When Ia-3 La2O3(110) on P21/c Pb2O3(100) is calculated with r²SCAN+rVV10, the work per unit area to separate the interface into two free surfaces is 1.34 J/m^2, the shortest interfacial contact distance is 2.30 angstrom and the dipole-induced potential shift at the interface is -1.76 eV.
We ran r²SCAN+rVV10 on Ce2Te5 [Cmcm, No. 63] and found that its Ce spin moment magnitude (with SOC) is 0.98 Bohr magnetons and its total spin mag. moment incl. SO coupling is 1.94 μB per formula unit.
We ran HSE06 + SOC on Ge7Si25 [P1] and found that its undoped Seebeck coefficient at 600 K in the density-of-states scattering model is 316 uV/K and its undoped Seebeck coefficient at 900 K in the density-of-states scattering model is 179 uV/K.
When ZnV2O(PO4)2 [Pnma, No. 62] is calculated with r²SCAN+U, the valence band edge splitting ΔE_v between spin channels is 2.06 eV and the fully spin-polarised energy range at the bottom of the conduction band is 1.28 eV.
When Ba3FeTiN4 [C2/m, No. 12] is calculated with DFT-r2SCAN, the largest atomic magnetic moment is 2.54 Bohr magnetons, the magnetization is 0.00 T and the energy by which FM order is favored over the best competing order is -349 meV per magnetic atom.
When LaAu4 [I4/mmm, No. 139] is calculated with mBEEF, the average volume per atom is 21.2 Å^3/atom.
We ran DFT-r2SCAN on chalcopyrite silver aluminum sulfide and found that its average Ag vibrational frequency ω_av is 68 cm-1, its average Al vibrational frequency ω_av is 328 cm-1 and its average S vibrational frequency ω_av is 263 cm-1.
We ran DFT-HSE06 on OsC2O2I2 [Pbca, No. 61] and found that its calculated direct band gap is 3.12 eV and its bandgap calculated with spin–orbit coupling (SOC) is 2.98 eV.